r²SCAN gives SnAuLi (Pnma, #62) a cell volume V of 230.0 Å³ and a number of atoms in the cell of 12.
LDA predicts that IrRh2Al4 (Cmmm) has a unit cell volume (Z = 2) of 201.6 Å³ and a volume per atom of 14.40 Å³.
r²SCAN gives Si7C (Pmm2) a cell volume of 138.2 Å³ and a number of atoms in the cell of 8.
vdW-DF3-opt2 predicts that YNbGe (P4/nmm) has a cell volume of 124.5 Å³, a number of formula units Z of 2 and a volume per atom of 20.75 Å³.